ordered YSc0.5In0.5N2 (R-3m, #166) / r2SCAN / volume of the unit cell (hexagonal axes, 24 atoms): 319.2 Å³
FrRbK2OI2 (I4mm, #107) / r2SCAN+D3(BJ)-ATM / cell volume V (Z = 2): 543.4 Å³
CuPt-ordered GaAlAs2 / GFN1-xTB (tight binding) / conventional cell volume (hexagonal axes): 273.8 Å³ / number of formula units Z: 3
Ta4Nb2Si3 (I4/mcm, #140) / PBE / cell volume (Z = 4): 586.8 Å³